Calculated properties

Crystal, Symmetry, Case, Functional, Result, experimental value
Bi3SbS3Te3, Pm, -2.4% uniaxial strain along [010], SevenNet-0+D3(BJ) (machine-learned potential), cell volume per atom 28.8 Å³ per atom, -
Al2Se3, I41md, -, mBEEF, computed minimum direct band gap 3.462 eV, "Al2Se3 (wurtzite, P63mc): band gap = 3.1 eV (298 K)"